crystal & symmetry & case & method & remark & result \\
\hline
chalcopyrite SnBeAs2 & - & - & HSE06 + spin-orbit coupling & - & undoped Seebeck coefficient (900 K) -39 μV/K \\
SrZn2Sb2 & P-3m1 & electrons & r²SCAN + spin-orbit coupling & The undoped crystal's own electrons and holes change the coefficient by 10 μV/K or more up to 10¹⁹ per cm³ at 300 K, up to 10¹⁹ at 600 K and up to 10²⁰ at 900 K, and the second set's often at heavier doping and lower temperature too. Those values hang on the overlap, and on giving electrons and holes the same relaxation time. r2SCAN can close a real gap. HSE06 gives these bands a gap of 0.13 eV & Seebeck coefficient at 300 K (doping 1e+18 per cm³) -37 μV/K; Seebeck coefficient at 300 K (doping 1e+19 per cm³) -45 μV/K; Seebeck coefficient at 300 K (doping 1e+20 per cm³) -29 μV/K \\
Zn3Rh2Ba & P6/mmm & - & r2SCAN & - & wavelength (dip in reflectance) 520 nm; reflectance (dip in reflectance) 42 % \\
WMg2Se4 & P2_1/m & - & r²SCAN+rVV10 & - & formation energy -1.01 eV/atom \\